Crystal	Symmetry	Functional	Remark	Formation energy [eV/atom]	experiment
Y2Rh4AlGa3	Amm2	LDA	doubtful: it includes the strain energy of another functional's geometry	-0.83	-
Nb5VMo6Si4	C2	r2SCAN	-	-0.45	-
GaS	R-3m	optB88-vdW	-	-0.70	GaS (P63/mmc): formation enthalpy = -194.1 kJ/mol (298 K)
Sn$_5$S$_4$Se	R$\bar{3}$m, #166	HSE06	-	-0.36	-
ZnSnSiO$_5$	P2$_1$/c, #14	r2SCAN+rVV10	-	-2.25	-
PbZr$_3$O$_2$	Immm, #71	r2SCAN+rVV10	-	-1.89	-
Y$_2$C	P$\bar{3}$m1, #164	r2SCAN	-	-0.44	-
CsRbMgSe$_2$	I$\bar{4}$m2, #119	vdW-DF3-opt2	-	-0.90	-
Au$_2$ZnSiTe$_4$	I$\bar{4}$2m, #121	rev-vdW-DF2	-	0.00	-
YRh$_3$Ge$_2$	Imma, #74	r2SCAN	-	-0.88	-
BaCaMnF7	P21/c	r2SCAN+U	-	-3.66	-
LaRu2Zn2C	P4/mmm	r2SCAN-L	doubtful: it includes the strain energy of another functional's geometry	-0.34	-
OsInGa$_2$	P$\bar{4}$2$_1$m, #113	r2SCAN+rVV10	-	-0.20	-
IrSn2	Fm-3m	r2SCAN+SOC	-	-0.28	-
rock-salt TiC	Fm-3m	optB86b-vdW	-	-0.95	formation enthalpy = -183.5 kJ/mol (298 K)
NbMoSe$_4$	Pmma, #51	r2SCAN	doubtful: it includes the strain energy of another functional's geometry	-0.85	-